r²SCAN predicts that Dy2Mo3Si4 (P21/c) has an energy of formation of -0.70 eV/atom.
r2SCAN+rVV10 with HSE06 band edges gives the Pb2ZrTiO6(110) [I4mm] [perovskite (100)]/Bi2Al4O9(001) [Pbam] heterointerface a valence offset (film less substrate) of 0.679 eV.